Simulation summary

InHfTaN4 (Ima2, #46) by DFT (r2SCAN) → total spin moment 0.00 μB/formula unit
DyScRu2Os2Si2C2 (Amm2) by DFT (r2SCAN) (remark: 4f moments left out) → total spin moment 0.00 μB/formula unit
Zn3Si8N10 (P21/m, #11) by DFT (r2SCAN) → total spin moment 0.00 μB/formula unit
norsethite BaMg(CO3)2 (R-3m, #166) by DFT (r2SCAN) → total spin moment 0.00 μB/formula unit
IrInSi3P4 (P1, #1) by DFT (r2SCAN) → total spin moment 0.00 μB/formula unit
NbVBr6 (Fm-3m, #225) by DFT (PBEsol) (remark: another spin order may be lower) → total spin moment 1.94 μB/formula unit
CrZrTaC3 (Imm2) by hybrid DFT (HSE06) (remark: another spin order may be lower) → total spin moment 2.74 μB/formula unit
CoFe3O6 (Pna21, #33) by DFT (r2SCAN) → total spin moment 0.00 μB/formula unit
Co3IrAl2Ga2 (Pmmm, #47) by DFT (r2SCAN) (remark: another spin order may be lower) → total spin moment 1.13 μB/formula unit
(BF3)(CF4)2(ClO2F) (P1, #1) by r2SCAN+rVV10 → total spin moment 0.00 μB/formula unit
BaAg2As2 (I4/mmm, #139) by HSEsol → total spin moment 0.00 μB/formula unit
NaZn2AlTe4 (I-4, #82) by DFT (r2SCAN) → total spin moment 0.00 μB/formula unit